Calculated properties

At the DFT (r2SCAN) level, Nb6RuAu (space group Pm-3) shows a n(Nb 4d) per atom summed over filled states of 4.2, a barycentre of the filled part of the Nb 4d band referenced to the Fermi energy of -2.10 eV, a n(Ru 4d) per atom summed over filled states of 7.2, a barycentre of the filled part of the Ru 4d band referenced to the Fermi energy of -2.68 eV, a n(Au 5d) per atom summed over filled states of 9.4 and a barycentre of the filled part of the Au 5d band referenced to the Fermi energy of -5.76 eV.

At the DFT (r2SCAN) level, Sc₄RhCu₂Ga (space group R3̄m) shows a mean atomic volume of 17.3 Å³ per atom.

At the r2SCAN+rVV10 level, Rb₂NaPuBr₆ (space group P2₁/c) shows a NN Pu–Br separation of 2.86 Å, a NN Na–Br separation of 2.88 Å and a NN Rb–Br separation of 3.42 Å.

At the HSE06 with r2SCAN's spin-orbit shift level, an InOCl/ZrNI van der Waals heterostructure (remark: unreliable, as it has next to no gap) shows a calculated band gap of ZrNI of 1.17 eV and a calculated band gap of InOCl of 4.25 eV.

At the DFT (r2SCAN) level, Y₄Fe₄Al (space group C2/m) shows a shear modulus μ of 30.7 GPa, a Young's modulus E of 80.1 GPa, a negative ratio of transverse to axial strain of 0.30, a D_calc of 5.33 g/cm³, a bulk modulus −V(∂P/∂V) of 67.2 GPa and a universal elastic anisotropy index of 0.67.

According to hybrid DFT (HSE06), the point defect In_{W} in tungstenite (tungsten disulfide) (space group P6₃/mmc) (remark: further charges may be stable) has a zero-phonon line for electron capture in charge state 0 of 1.14 eV, a relaxation energy E_rel (electron capture, initial charge 0) of 0.07 eV, an emission maximum assuming radiative electron capture by a center of charge 0 of 1.07 eV and a 300 K emission peak width (FWHM) for capture of a CBM electron by the 0 charge state of 0.14 eV.

According to r2SCAN+rVV10, LaHfSbO₅ (space group Pca2₁) has a calculated energy band gap of 1.04 eV.

According to r2SCAN+rVV10, La₅Au₂N₂ (space group Ima2) has a mean atomic volume of 26.6 Å³ per atom.